Calculated properties

r2SCAN with HSE06 band edges gives Al(Hf) in Sr7Hf(BO3)6 (R-3, No. 148) (remark: further charges may be stable) a transition level above valence band (0/-1) of 1.69 eV and a transition level below conduction band (0/-1) of 4.44 eV.
r2SCAN with HSE06 band edges gives Pd(i) in CaPdP2O7 (Imma, No. 74) (remark: further charges may be stable) a transition level above valence band (+1/0) of 1.01 eV and a transition level below conduction band (+1/0) of 1.36 eV.
r2SCAN+rVV10 with HSE06 band edges predicts that interstitial H in Bi3B5O12 (Pnma) has a transition level above valence band (+1/-1) of 3.10 eV and a transition level below conduction band (+1/-1) of 1.60 eV.
r2SCAN meta-GGA gives Al on Si's site next to a vacancy of Si in 4H-SiC (P63mc) (remark: Al_Si–v_Si can rearrange into a lower defect) a transition level above valence band (-2/-3) of 2.32 eV.
r2SCAN with HSE06 band edges gives Cd(Na) in sodium platinum hydride Na2PtH6 (Fm-3m, No. 225) (remark: further charges may be stable) a transition level above valence band (+1/0) of 3.65 eV and a transition level below conduction band (+1/0) of 0.96 eV.
HSE06 hybrid DFT predicts that Cl on O's site in scheelite-type ScVO4 (I41/a) (remark: further charges may be stable) has a transition level above valence band (+1/0) of 2.39 eV and a transition level below conduction band (+1/0) of 1.59 eV.
r2SCAN meta-GGA gives the (Li(Ga)–F(i)) defect complex in gallium nitride GaN (remark: Li_Ga–F_i(+1) can rearrange into a lower defect; Li_Ga–F_i(0) can rearrange into a lower defect; Li_Ga–F_i can rearrange into a lower defect) a transition level above valence band (+1/0) of -0.06 eV.
HSE06 hybrid DFT predicts that F on O's site in LiGaW2O8 (P2/c) (site 4g at 0.37 0.38 0.43) has a transition level above valence band (+1/0) of 3.89 eV, a transition level below conduction band (+1/0) of 0.79 eV, a transition level above valence band (0/-1) of 4.13 eV and a transition level below conduction band (0/-1) of 0.55 eV.
r2SCAN with HSE06 band edges predicts that Zr(Li) in trigonal LiNbO3 (remark: further charges may be stable) has a transition level above valence band (+3/+2) of 4.21 eV and a transition level below conduction band (+3/+2) of 0.83 eV.
r2SCAN meta-GGA gives Si on N's site in amorphous Si3N4 (mean over sites) (remark: the same calculation in HSE06 failed its lab check in oxides; a learned potential made the glass) a transition level above valence band (+2/+1) of 0.01 eV, a transition level above valence band (+1/0) of 1.67 eV, a transition level above valence band (0/-1) of 1.47 eV and a transition level above valence band (+1/-1) of 1.57 eV.
r2SCAN with HSE06 band edges predicts that F(O) in rubidium dysprosium oxide RbDyO2 (R-3m, No. 166) (remark: 4f levels left out) has a transition level above valence band (+1/0) of 5.04 eV and a transition level below conduction band (+1/0) of 0.04 eV.
HSE06 hybrid DFT predicts that Sr(Zr) in monoclinic ZrO2 (remark: the host may rearrange around Sr_Zr(0)) has a transition level above valence band (0/-2) of 1.28 eV and a transition level below conduction band (0/-2) of 3.93 eV.